Calculated properties

BaSr2In intermetallic (Immm) by DFT-r2SCAN → shortest Sr–In bond length 3.42 angstrom, shortest Ba–In bond length 3.86 angstrom
Sr6Ge2NF (Fm-3m) by r²SCAN+rVV10 → shortest Sr–N bond length 2.48 angstrom, shortest Sr–F bond length 2.61 angstrom, shortest Sr–Ge bond length 3.60 angstrom
C6H6FeN3O2S (P-1) by r²SCAN+rVV10 → shortest C–H bond length 1.08 angstrom, shortest O–N bond length 1.16 angstrom, shortest C–N bond length 1.33 angstrom, shortest Fe–N bond length 1.63 angstrom, shortest C–S bond length 1.81 angstrom
La6SbP2S3 (C2/m) by r²SCAN+rVV10 → shortest La–S bond length 2.93 angstrom, shortest La–P bond length 2.97 angstrom, shortest La–Sb bond length 3.12 angstrom
LiTi2O4 (C2/m) by r²SCAN+U → shortest Ti–O bond length 1.80 angstrom, shortest Li–O bond length 2.00 angstrom
mercury cadmium selenide (Hg3CdSe4) (I-42m) by r²SCAN+rVV10 → shortest Cd–Se bond length 2.64 angstrom, shortest Hg–Se bond length 2.66 angstrom
Zr3SbSe8 (R-3m) by r²SCAN+rVV10 → shortest Zr–Se bond length 2.70 angstrom, shortest Sb–Se bond length 2.74 angstrom
C4H10N2O10Zn (C2/c) by r²SCAN+rVV10 → shortest H–O bond length 0.98 angstrom, shortest H–C bond length 1.09 angstrom, shortest N–O bond length 1.23 angstrom, shortest Zn–O bond length 2.10 angstrom
Na4NiRuO6 (C2) by r²SCAN+U → shortest Ru–O bond length 1.93 angstrom, shortest Ni–O bond length 1.97 angstrom, shortest Na–O bond length 2.23 angstrom
Ni2Fe3W(PO4)6 (R3) by r²SCAN+U → shortest P–O bond length 1.50 angstrom, shortest Fe–O bond length 1.91 angstrom, shortest W–O bond length 1.91 angstrom, shortest Ni–O bond length 2.08 angstrom
ZrRh2Zn intermetallic (Fm-3m) by DFT-r2SCAN → shortest Rh–Zn bond length 2.71 angstrom, shortest Zr–Rh bond length 2.71 angstrom
copper scandium sulfide (CuScS2) (R3m) by DFT-r2SCAN → shortest Cu–S bond length 2.23 angstrom, shortest Sc–S bond length 2.52 angstrom
SrMn4Cm3O12 (Pm) by r²SCAN+U → shortest Mn–O bond length 1.96 angstrom, closest curium–oxygen separation 2.36 angstrom, shortest Sr–O bond length 2.46 angstrom
zirconium telluride (Zr2Te) (Pnma) by DFT-r2SCAN → shortest Zr–Te bond length 2.86 angstrom
strontium yttrium fluoride (Sr13Y6F43) (R3) by DFT-r2SCAN → shortest Y–F bond length 2.24 angstrom, shortest Sr–F bond length 2.44 angstrom
Ba6Au5Bi intermetallic (Immm) by DFT-r2SCAN → shortest Ba–Au bond length 3.45 angstrom, shortest Ba–Bi bond length 3.55 angstrom
Y2CBr2 (P-3m1) by r²SCAN+rVV10 → shortest Y–C bond length 2.54 angstrom, shortest Y–Br bond length 2.89 angstrom
Sr2HfSe4 (Pbam) by r²SCAN+rVV10 → shortest Hf–Se bond length 2.63 angstrom, shortest Sr–Se bond length 3.02 angstrom
copper chromium tantalum sulfide (Cu2Cr3TaS8) (R-3m) by DFT-r2SCAN → shortest Cu–S bond length 2.24 angstrom, shortest Cr–S bond length 2.40 angstrom, shortest Ta–S bond length 2.45 angstrom
C18H16O5 (P-1) by r²SCAN+rVV10 → shortest C–H bond length 1.08 angstrom, shortest C–O bond length 1.23 angstrom, shortest C–C bond length 1.35 angstrom
CuNiF4 (P21/c) by r²SCAN+U → shortest Cu–F bond length 1.88 angstrom, shortest Ni–F bond length 1.99 angstrom
lithium chromium americium fluoride (LiCrAmF6) (P21/c) by r²SCAN+U → shortest Li–F bond length 1.92 angstrom, shortest Cr–F bond length 1.95 angstrom, shortest Am–F bond length 2.34 angstrom
nickel selenide (NiSe2) (P-3m1) by r²SCAN+rVV10 → shortest Ni–Se bond length 2.38 angstrom
MoNiP (Pnma) by DFT-r2SCAN → shortest Ni–P bond length 2.22 angstrom, shortest Mo–P bond length 2.43 angstrom
Li4Be3(PO4)3Br (P-43n) by DFT-r2SCAN → shortest P–O bond length 1.54 angstrom, shortest Be–O bond length 1.62 angstrom, shortest Li–O bond length 1.96 angstrom, shortest Li–Br bond length 2.56 angstrom
LaPt2GaAl (P4/nmm) by DFT-r2SCAN → shortest Pt–Ga bond length 2.54 angstrom, shortest Pt–Al bond length 2.55 angstrom, shortest La–Ga bond length 3.29 angstrom
DyNiAl4 intermetallic (Cmcm) by DFT-r2SCAN → shortest Ni–Al bond length 2.29 angstrom, shortest Al–Al bond length 2.59 angstrom, shortest Dy–Al bond length 2.99 angstrom
La5V3O7S6 (Pmmn) by DFT-r2SCAN → shortest V–O bond length 1.80 angstrom, shortest La–O bond length 2.35 angstrom, shortest V–S bond length 2.43 angstrom
PdAu6Sn (Amm2) by DFT-r2SCAN → shortest Au–Au bond length 2.81 angstrom, shortest Pd–Sn bond length 2.85 angstrom
Ba6Pd2AgAu (R3) by DFT-r2SCAN → shortest Ba–Pd bond length 3.21 angstrom, shortest Ba–Au bond length 3.29 angstrom, shortest Ba–Ag bond length 3.36 angstrom
Ca4ZnAl intermetallic (P4/mmm) by DFT-r2SCAN → shortest Ca–Zn bond length 3.16 angstrom, shortest Ca–Al bond length 3.22 angstrom
Sr2MgGa2 intermetallic (C2/m) by DFT-r2SCAN → shortest Ga–Ga bond length 2.54 angstrom, shortest Mg–Ga bond length 2.86 angstrom, shortest Sr–Ga bond length 3.35 angstrom, shortest Sr–Mg bond length 3.39 angstrom